First-principles data

BaBiCuF7 (space group C2/m, no. 12)
functional: r2SCAN
density: 6.33 g/cm³
cohesive energy: 4.30 eV/atom

In5GaP4As2 (space group P1, no. 1)
functional: OFR2
remark: doubtful: it includes the strain energy of another functional's geometry
energy of mixing from Ga3P2As and In3P2As in the C222 structure: 10.29 meV/atom

CsTmZnSe3 (space group Cmcm), Ni on Zn's site
functional: r²SCAN+rVV10 with HSE06 band edges
emission width at 300 K (electron capture at charge 0): 0.35 eV

Tl2InSe3 (space group C2/c)
functional: r²SCAN+rVV10
states at Fermi level with spin-orbit coupling: 0.31 per eV per atom

farringtonite-type Co3(PO4)2 (space group P21/c), at 300 K
functional: r²SCAN+U
lattice thermal conductivity within one 100 nm grain (a): 3.7 W/(m K)
lattice thermal conductivity within one 100 nm grain (b): 2.3 W/(m K)
lattice thermal conductivity within one 100 nm grain (c): 3.4 W/(m K)

Sr2AuSn (space group P2_1/m, no. 11)
functional: r2SCAN
resistivity times mean free path along worst axis: 92.6 ×10⁻¹⁶ Ω m²

Nb10Sn3Ge3 (space group Fmm2, no. 42)
functional: r2SCAN
mean Bader basin volume (Nb): 16.5 Å³
mean Bader basin volume (Sn): 22.4 Å³
mean Bader basin volume (Ge): 18.2 Å³

cubic Cu3VS4(110)/cubic lanthanum aluminate (110) interface
functional: r²SCAN+rVV10
shortest distance across: 1.95 Å
interface dipole: -0.37 eV

Zn2GaPN4 (space group I-4, no. 82), self-trapped electron polaron
functional: r2SCAN
remark: no self-trapped carrier was found
trapping energy: 0.00 eV

URhSn (space group P-62m, no. 189)
functional: r2SCAN
field gradient Vzz (Sn): 9.28 ×10²¹ V/m²
field gradient's asymmetry (Sn): 0.27

Zn2InAl3O8 (space group R-3m, no. 166), cadmium-for-indium substitution, 1 of 4 replaced
functional: LDA
net spin moment of the cell: 1 μB
largest spin moment on one atom: 0.123 μB

Ca5MgTe6 (space group C2/m, no. 12)
functional: r²SCAN+rVV10
bulk modulus: 43 GPa